Calculated properties

La2 O5 Pd2 (P4$_{2}$/m) / r2SCAN+SOC / magnitude of the valence-band spin splitting 0.00 meV / spin-splitting coefficient α$_{VB}$ 0.00 eV Å / SOC-induced conduction-band spin splitting 0.00 meV / conduction band spin splitting parameter α$_{c}$ 0.00 eV Å
TlBaAsS4 (P21/m) / r2SCAN+SOC / magnitude of the valence-band spin splitting 0.00 meV / spin-splitting coefficient α$_{VB}$ 0.00 eV Å / SOC-induced conduction-band spin splitting 0.00 meV / conduction band spin splitting parameter α$_{c}$ 0.00 eV Å
Br6 In1 Rb1 Sn1 (P312) / r2SCAN+SOC / magnitude of the valence-band spin splitting 49 meV / SOC-induced conduction-band spin splitting 0.00 meV
Li4 Sb2 Sn1 (R-3m) / r2SCAN+SOC / magnitude of the valence-band spin splitting 0.00 meV / spin-splitting coefficient α$_{VB}$ 0.00 eV Å / SOC-induced conduction-band spin splitting 0.00 meV / conduction band spin splitting parameter α$_{c}$ 0.00 eV Å
C3H5N5 (P21/c) / r2SCAN+SOC / magnitude of the valence-band spin splitting 0.00 meV / spin-splitting coefficient α$_{VB}$ 0.00 eV Å / SOC-induced conduction-band spin splitting 0.00 meV / conduction band spin splitting parameter α$_{c}$ 0.00 eV Å
Cu1 Ge1 In1 S4 (I-4) / r2SCAN+SOC / magnitude of the valence-band spin splitting 0.00 meV / spin-splitting coefficient α$_{VB}$ 0.07 eV Å / SOC-induced conduction-band spin splitting 0.00 meV
Ac1 Cr1 F1 O4 (C2/m) / r2SCAN+SOC / magnitude of the valence-band spin splitting 0.00 meV / spin-splitting coefficient α$_{VB}$ 0.00 eV Å / SOC-induced conduction-band spin splitting 0.00 meV / conduction band spin splitting parameter α$_{c}$ 0.00 eV Å
Br2 C12 F8 N2 (P2$_{1}$/c) / r2SCAN+SOC / magnitude of the valence-band spin splitting 0.00 meV / spin-splitting coefficient α$_{VB}$ 0.00 eV Å / SOC-induced conduction-band spin splitting 0.00 meV / conduction band spin splitting parameter α$_{c}$ 0.00 eV Å
Ag1 O8 Rh1 S2 (C2/m) / r2SCAN+SOC / magnitude of the valence-band spin splitting 0.00 meV / spin-splitting coefficient α$_{VB}$ 0.00 eV Å / SOC-induced conduction-band spin splitting 0.00 meV / conduction band spin splitting parameter α$_{c}$ 0.00 eV Å
Ge1 N2 Sr1 (C2/c) / r2SCAN+SOC / magnitude of the valence-band spin splitting 0.00 meV / spin-splitting coefficient α$_{VB}$ 0.00 eV Å / SOC-induced conduction-band spin splitting 0.00 meV / conduction band spin splitting parameter α$_{c}$ 0.00 eV Å
N2 O1 Sr1 W1 (Pca2$_{1}$) / r2SCAN+SOC / magnitude of the valence-band spin splitting 0.00 meV / SOC-induced conduction-band spin splitting 66 meV / conduction band spin splitting parameter α$_{c}$ 0.41 eV Å
C3H6N10O2 (Pc) / r2SCAN+SOC / magnitude of the valence-band spin splitting 0.00 meV / SOC-induced conduction-band spin splitting 0.00 meV
Mg1 O8 Te3 (C2/c) / r2SCAN+SOC / magnitude of the valence-band spin splitting 0.00 meV / spin-splitting coefficient α$_{VB}$ 0.00 eV Å / SOC-induced conduction-band spin splitting 0.00 meV / conduction band spin splitting parameter α$_{c}$ 0.00 eV Å
C$_{6}$H$_{6}$BClO$_{2}$ (P2$_{1}$/c) / r2SCAN+SOC / magnitude of the valence-band spin splitting 0.00 meV / spin-splitting coefficient α$_{VB}$ 0.00 eV Å / SOC-induced conduction-band spin splitting 0.00 meV / conduction band spin splitting parameter α$_{c}$ 0.00 eV Å
Br8 Ca2 Na1 Sb1 (P2/m) / r2SCAN+SOC / magnitude of the valence-band spin splitting 0.00 meV / spin-splitting coefficient α$_{VB}$ 0.00 eV Å / SOC-induced conduction-band spin splitting 0.00 meV / conduction band spin splitting parameter α$_{c}$ 0.00 eV Å
PbZnP2O7 (P21/c) / r2SCAN+SOC / magnitude of the valence-band spin splitting 0.00 meV / spin-splitting coefficient α$_{VB}$ 0.00 eV Å / SOC-induced conduction-band spin splitting 0.00 meV / conduction band spin splitting parameter α$_{c}$ 0.00 eV Å
LiBaPO$_{4}$ (lithium barium phosphate) (P31c) / r2SCAN+SOC / magnitude of the valence-band spin splitting 0.00 meV / SOC-induced conduction-band spin splitting 0.00 meV
Ga2 Li2 Ni1 Pd1 Ti2 (P-4m2) / r2SCAN+SOC / magnitude of the valence-band spin splitting 6 meV / SOC-induced conduction-band spin splitting 0.00 meV
C5H9N9 (P21/m) / r2SCAN+SOC / magnitude of the valence-band spin splitting 0.00 meV / spin-splitting coefficient α$_{VB}$ 0.00 eV Å / SOC-induced conduction-band spin splitting 0.00 meV / conduction band spin splitting parameter α$_{c}$ 0.00 eV Å
Ag1 Sb1 Sr1 (P6$_{3}$/mmc) / r2SCAN+SOC / magnitude of the valence-band spin splitting 0.00 meV / spin-splitting coefficient α$_{VB}$ 0.00 eV Å / SOC-induced conduction-band spin splitting 0.00 meV / conduction band spin splitting parameter α$_{c}$ 0.00 eV Å
Tl2YInBr6 (R3) / r2SCAN+SOC / magnitude of the valence-band spin splitting 0.00 meV / SOC-induced conduction-band spin splitting 150 meV
BiB2O4(OH) (P31) / r2SCAN+SOC / magnitude of the valence-band spin splitting 0.00 meV / SOC-induced conduction-band spin splitting 430 meV
Ag1 Br1 O4 Tc1 (C2/m) / r2SCAN+SOC / magnitude of the valence-band spin splitting 0.00 meV / spin-splitting coefficient α$_{VB}$ 0.00 eV Å / SOC-induced conduction-band spin splitting 0.00 meV / conduction band spin splitting parameter α$_{c}$ 0.00 eV Å
Hf(H2PO4)(PO4)·2H2O (P21) / r2SCAN+SOC / magnitude of the valence-band spin splitting 0.00 meV / SOC-induced conduction-band spin splitting 3 meV
Rb(H2)(SeH) (Pmc21) / r2SCAN+SOC / magnitude of the valence-band spin splitting 4 meV / SOC-induced conduction-band spin splitting 0.00 meV
C$_{14}$H$_{15}$NO$_{2}$S$_{2}$ (P2$_{1}$) / r2SCAN+SOC / magnitude of the valence-band spin splitting 0.00 meV / SOC-induced conduction-band spin splitting 0.00 meV
Cl8 Hf1 Zn2 (C2/m) / r2SCAN+SOC / magnitude of the valence-band spin splitting 0.00 meV / spin-splitting coefficient α$_{VB}$ 0.00 eV Å / SOC-induced conduction-band spin splitting 0.00 meV / conduction band spin splitting parameter α$_{c}$ 0.00 eV Å
Pb$_{4}$Zr$_{3}$TiO$_{12}$ (PZT 75/25) (Cm) / r2SCAN+SOC / magnitude of the valence-band spin splitting 11 meV / spin-splitting coefficient α$_{VB}$ 0.27 eV Å / SOC-induced conduction-band spin splitting 0.00 meV / conduction band spin splitting parameter α$_{c}$ 0.15 eV Å
H5 Rb1 (C2/m) / r2SCAN+SOC / magnitude of the valence-band spin splitting 0.00 meV / spin-splitting coefficient α$_{VB}$ 0.00 eV Å / SOC-induced conduction-band spin splitting 0.00 meV / conduction band spin splitting parameter α$_{c}$ 0.00 eV Å
F7 Nb1 Sn1 (P2$_{1}$/m) / r2SCAN+SOC / magnitude of the valence-band spin splitting 0.00 meV / spin-splitting coefficient α$_{VB}$ 0.00 eV Å / SOC-induced conduction-band spin splitting 0.00 meV / conduction band spin splitting parameter α$_{c}$ 0.00 eV Å
Ge1 Hg1 Se4 Tl2 (I-42m) / r2SCAN+SOC / magnitude of the valence-band spin splitting 0.00 meV / SOC-induced conduction-band spin splitting 0.00 meV / conduction band spin splitting parameter α$_{c}$ 0.06 eV Å
Ca1 Cl6 Pd1 (P-31c) / r2SCAN+SOC / magnitude of the valence-band spin splitting 0.00 meV / spin-splitting coefficient α$_{VB}$ 0.00 eV Å / SOC-induced conduction-band spin splitting 0.00 meV / conduction band spin splitting parameter α$_{c}$ 0.00 eV Å